Calculated properties

## Mg4Pd2AgAu in R-3m
DFT (r2SCAN) results
energy above hull: 12 meV/atom
cohesive energy: 3.23 eV/atom
states at Fermi level: 0.33 per eV per atom
unenhanced Sommerfeld coefficient: 6.24 mJ/(mol K²)
density: 7.65 g/cm³
formation energy with spin-orbit coupling: -0.565 eV/atom

## TiSTe in R-3m
PBEsol+DMFT results
electronic heat capacity coefficient γ: 3.084 mJ/(mol K²)

## TiSi (titanium monosilicide) in Cmcm
DFT (r2SCAN) results
lowest optical phonon at the zone centre (negative if imaginary): 193.9 cm⁻¹
mean linear thermal expansion coefficient at 300 K: 7.811 10⁻⁶/K
mean Grüneisen parameter at 300 K: 1.499
heat capacity at constant pressure at 300 K: 42.84 J/(mol K)
entropy at 298.15 K: 40.30 J/(mol K)
lab value: TiSi (Pnma): linear thermal expansion coefficient 8.8 10⁻⁶/K (293 to 643 K), heat capacity 45.4 J/(mol K) (298 K); TiSi (orthorhombic, Pnma): standard entropy 49 J/(mol K) (298 K)

## Ca12MgZn6 in Im-3
DFT (r2SCAN) results
energy above hull: 25 meV/atom
cohesive energy: 2.02 eV/atom
states at Fermi level: 0.78 per eV per atom
unenhanced Sommerfeld coefficient: 35.0 mJ/(mol K²)
density: 2.50 g/cm³

## CrMn2Si in Fm-3m, (110) face, d_slab = 7.8 Å
PBEsol+DMFT results
electronic heat capacity coefficient γ: 24.644 mJ/(mol K²)

## NaCePu2S4 in P2/m
DFT (r2SCAN) results
energy above hull: 24 meV/atom
cohesive energy: 5.03 eV/atom
states at Fermi level: 0.45 per eV per atom
unenhanced Sommerfeld coefficient: 8.48 mJ/(mol K²)
density: 6.88 g/cm³
formation energy with spin-orbit coupling: -2.084 eV/atom

## VO(SeO3) (vanadyl selenite) in P2_1/c
r2SCAN+U results
vibrational entropy (50 K): 7.8 J/(mol K)
vibrational entropy (100 K): 28.8 J/(mol K)
vibrational entropy (200 K): 74.4 J/(mol K)
vibrational entropy (298 K): 113.4 J/(mol K)
vibrational entropy (600 K): 200.4 J/(mol K)
vibrational entropy (1000 K): 272.4 J/(mol K)

## wolframite indium orthotantalate (InTaO4) in P2/c
r2SCAN, harmonic, at constant volume results
harmonic heat capacity at 298 K by r2SCAN: 112.8 J/(mol K)

## Zr3VC2P2 in P-3m1
PBEsol+DMFT results
electronic heat capacity coefficient γ: 8.320 mJ/(mol K²)

## Ta4RuAu in P4/mmm
PBEsol+DMFT results
electronic heat capacity coefficient γ: 15.912 mJ/(mol K²)

## antiperovskite Mn3SnN in Pm-3m
DFT (r2SCAN) results
isochoric heat capacity (50 K): 26.5 J/(mol K)
isochoric heat capacity (100 K): 66.0 J/(mol K)
isochoric heat capacity (200 K): 99.0 J/(mol K)
isochoric heat capacity (298 K): 111.0 J/(mol K)
isochoric heat capacity (600 K): 121.0 J/(mol K)
isochoric heat capacity (1000 K): 123.5 J/(mol K)

## C14H14MnN2O5S2 in C2/c
r2SCAN+rVV10 results
isochoric heat capacity (50 K): 87 J/(mol K)
isochoric heat capacity (100 K): 175 J/(mol K)
isochoric heat capacity (200 K): 293 J/(mol K)
isochoric heat capacity (298 K): 391 J/(mol K)
isochoric heat capacity (600 K): 616 J/(mol K)
isochoric heat capacity (1000 K): 760 J/(mol K)

## melt-quenched amorphous Si40N40O20
r2SCAN+rVV10 results
remark: a learned potential made the glass
vibrational entropy at 300 K: 1.30 k_B per atom
zero-point energy: 110 meV/atom

## Zr3NbCN3 in P4/mmm
PBEsol+DMFT results
electronic heat capacity coefficient γ: 7.264 mJ/(mol K²)

## Sc6MgPt5 in Immm
DFT (r2SCAN) results
energy above hull: 29 meV/atom
cohesive energy: 5.65 eV/atom
states at Fermi level: 0.65 per eV per atom
unenhanced Sommerfeld coefficient: 18.4 mJ/(mol K²)
density: 9.64 g/cm³
formation energy with spin-orbit coupling: -1.115 eV/atom

## SrCo2PAs in I4mm
PBEsol+DMFT results
electronic heat capacity coefficient γ: 19.635 mJ/(mol K²)

## C3H10Mn2N2Se2 in Cmc2_1
r2SCAN+rVV10 results
isochoric heat capacity (50 K): 63 J/(mol K)
isochoric heat capacity (100 K): 118 J/(mol K)
isochoric heat capacity (200 K): 169 J/(mol K)
isochoric heat capacity (298 K): 205 J/(mol K)
isochoric heat capacity (600 K): 296 J/(mol K)
isochoric heat capacity (1000 K): 365 J/(mol K)

## ZrV2Te6 in C2/m
PBEsol+DMFT results
electronic heat capacity coefficient γ: 76.401 mJ/(mol K²)

## Ba2PdSbO6 in Fm-3m
DFT (r2SCAN) results
energy above hull: 38 meV/atom
cohesive energy: 4.77 eV/atom
states at Fermi level: 0.13 per eV per atom
unenhanced Sommerfeld coefficient: 3.0 mJ/(mol K²)
density: 7.22 g/cm³
formation energy with spin-orbit coupling: -1.990 eV/atom

## Pd12Cu3Ag in P4/mmm
DFT (r2SCAN) results
energy above hull: 5 meV/atom
cohesive energy: 4.04 eV/atom
states at Fermi level: 1.13 per eV per atom
unenhanced Sommerfeld coefficient: 42.6 mJ/(mol K²)
density: 11.31 g/cm³

## HfPtAu in P4/nmm
DFT (r2SCAN) results
energy above hull: 0.0 meV/atom
cohesive energy: 6.13 eV/atom
states at Fermi level: 0.29 per eV per atom
unenhanced Sommerfeld coefficient: 2.04 mJ/(mol K²)
density: 17.77 g/cm³
formation energy with spin-orbit coupling: -0.979 eV/atom

## BaPd5Ga3 in Cmcm
DFT (r2SCAN) results
energy above hull: 50 meV/atom
cohesive energy: 4.13 eV/atom
states at Fermi level: 0.42 per eV per atom
unenhanced Sommerfeld coefficient: 9.00 mJ/(mol K²)
density: 8.57 g/cm³

## Zr2V3Ir in R-3m
DFT (r2SCAN) results
energy above hull: 0.0 meV/atom
cohesive energy: 5.90 eV/atom
states at Fermi level: 0.43 per eV per atom
unenhanced Sommerfeld coefficient: 6.06 mJ/(mol K²)
density: 8.84 g/cm³
formation energy with spin-orbit coupling: -0.481 eV/atom

## a-Cu74Ti26 (at.%)
DFT (r2SCAN) results
remark: a learned potential made the glass; some cells are partly ordered
states at Fermi level: 0.68 per eV per atom
bare Sommerfeld coefficient: 1.9 ×10⁻⁴ k_B/K per atom